Simulation summary

compound & space group & functional & remark & total magnetic moment [μB/formula unit] \\
\hline
MgNi3Ge2 & P6mm & DFT (r2SCAN) & the magnetic order is undecided & 0.27 \\
Ca3Al8MoO16 & P1 & DFT (r2SCAN) & the magnetic order is undecided & 4.00 \\
SrMnHf2S6 & C2/m & DFT (r2SCAN) & - & 0.00 \\
Al2Si2O7 & C2/c & DFT (r2SCAN) & - & 0.00 \\
Ca2CoPoO6 & P21/c & r2SCAN+U & - & 0.00 \\
Ba2SrI6 & P-3 & vdW-DF-cx & - & 0.00 \\
MgCo16Ru47 & Cm & DFT (r2SCAN) & - & 0.54 \\
Ba4V2O7 & P21/c & PBE+U & - & 0.00 \\
nickel carbonate & R-3c & DFT (PBEsol) & not the ground state & 2.0 \\
Co3Si & I-4 & DFT (r2SCAN) & - & 4.01 \\
Mg2V2O7 & C2/m & DFT (r2SCAN) & - & 0.00 \\
Fe2Sb3 & R-3c & DFT (r2SCAN) & other calculations of this phase find no net moment & 2.71 \\